First-principles data

1. Hf4ZnGaC2 (space group P-6m2): r²SCAN zz component of the Zn electric-field-gradient tensor in its principal axis system -13.0 ×10²¹ V/m², EFG asymmetry parameter η at the Zn site 0.00, magnitude of the Zn quadrupole coupling constant 38.3 MHz, highest pure quadrupole resonance frequency of zinc 11.5 MHz, zz component of the Ga electric-field-gradient tensor in its principal axis system -16.7 ×10²¹ V/m², EFG asymmetry parameter η at the Ga site 0.00
2. C8H10Cd2N4O10S (space group P-1): r²SCAN+rVV10 zz component of the S electric-field-gradient tensor in its principal axis system -0.66 ×10²¹ V/m², EFG asymmetry parameter η at the S site 0.49, magnitude of the S quadrupole coupling constant 1.10 MHz, highest pure quadrupole resonance frequency of sulfur 0.573 MHz